Simulation summary

Cc gallium(III) selenide (010) covered by Fm3̄m iridium (110)
functional: r2SCAN+rVV10
shortest interatomic distance across the interface: 2.39 Å
interface dipole barrier: 0.23 eV

Pm-3m LaPd3(100) on I-4 Cu2ZnGeTe4(001)
functional: r2SCAN+rVV10
shortest interatomic distance across the interface: 2.37 Å
interface dipole barrier: 0.26 eV